Calculated properties

## TaNb2S6 [C2/m]
r2SCAN+rVV10 results
reflectance at 450 nm: 24 %
reflectance at 550 nm: 33 %
reflectance at 633 nm: 43 %
reflectance at 650 nm: 44 %